Q: What does r²SCAN+rVV10 with HSE06 band edges give for N on Te's site in Mg2CdZn2Te5 in I-4m2 (site 2c at 0 0.5 0.25)?
A: The (0/-) acceptor level above the valence band is 0.12 eV and the (0/-) acceptor level below the conduction band is 2.21 eV.

Task: estimate the r²SCAN+U result for rhombohedral PuHgTl₂Cl₆ in R3.
Answer: net magnetization 0.40 μ_B/atom

Q: What does r²SCAN+rVV10 give for BaInBi2 in C2/c?
A: The compression modulus is 31 GPa.

Task: estimate the r²SCAN result for GdIrO3 in R-3.
Answer: largest atom-resolved magnetic moment 6.81 Bohr magnetons, saturation magnetisation μ_0M_s 0.00 T and energy advantage of parallel spin alignment over the best alternative arrangement -2 meV per magnetic atom

Q: What does r²SCAN give for tetragonal Ru₂SrK₂O₇ in I4/mmm?
A: The volume is 13.4 Å3/atom.

Task: estimate the r²SCAN result for orthorhombic NiPTe in Pmn2₁.
Answer: ħω_p (intraband, unscreened) 4.51 eV, minimum unscreened plasma energy over polarizations 4.22 eV, position of the lowest plasmon resonance 19.57 eV, opaque-surface solar absorptance α_sol 43 %, luminous transmittance of a 10 nm thick film 20 % and width of the hyperbolic frequency range 0.00 eV

Q: What does r²SCAN+rVV10 with HSE06 band edges give for a P4/nmm WO₃ (001)/P2/c GdTaO₄ (001) stack (remark: 4f levels left out)?
A: The valence-band edge of WO₃ above that of GdTaO₄ is -0.526 eV and the conduction-band edge of WO₃ above that of GdTaO₄ is -4.46 eV.

Q: What does r²SCAN give for rhombohedral ordered In₀.₇₅Al₀.₂₅As in R3m (+2.4% strain along the [112̄0] axis, no transverse cell relaxation)?
A: The lowest ω_opt(Γ) (< 0 if imaginary) is 38.68 cm-1.

Task: estimate the EAM (force field) result for orthorhombic Ni₂CoTa in Pmmn.
Answer: Voigt–Reuss–Hill shear modulus 78.45 GPa, polycrystalline Young's modulus (Hill) 209.2 GPa, ΔE relative to Amm2 -0.010 meV per atom, νH 0.333, vL (polycrystal) 5.049 km s⁻¹ and aggregate shear-wave velocity VS 2.526 km s⁻¹

Q: What does r²SCAN+rVV10 give for a Fm3̄m CoSi₂ (110)/R3̄ Mo₃Te₄ (101̄1) junction?
A: The work of separation per unit area is 1.04 J/m^2, the minimum distance across the interface d_min is 2.51 Å and the work function of CoSi₂ minus that of Mo₃Te₄ is 0.04 eV.

Q: What does r²SCAN+U+rVV10 give for Hg2MnCl6 in C2/m?
A: The electron band mass is 0.43 m_0.

Q: What does r²SCAN+rVV10 give for glassy niobium lanthanum oxide (La/(Nb+La) = 0.43) (remark: a learned potential made the glass)?
A: The average Born dynamical charge of lanthanum is 4.41 e, the average Born dynamical charge of niobium is 5.42 e and the average Born dynamical charge of oxygen is -2.41 e.

Task: estimate the r²SCAN result for NbRuPt2 in P4/mmm.
Answer: compression modulus 286 GPa

Task: estimate the r²SCAN+rVV10 with HSE06 band edges result for a Ga-site vacancy in monoclinic Ga₂Cu₂Te₃S in C2 (remark: further charges may be stable).
Answer: number of unpaired electrons per defect of charge -2 1 and number of unpaired electrons per defect of charge -3 0.00

Task: estimate the r²SCAN+rVV10 result for Ca2CeThAs4 in P2/m.
Answer: compression modulus 66 GPa

Task: estimate the r²SCAN result for orthorhombic Cu₂BiYSr₂O₇ in Ima2.
Answer: elastic stiffness constant C11 173 GPa, elastic stiffness constant C12 53.1 GPa, elastic stiffness constant C13 53.1 GPa, elastic stiffness constant C22 242 GPa, elastic stiffness constant C23 90.4 GPa and elastic stiffness constant C33 239 GPa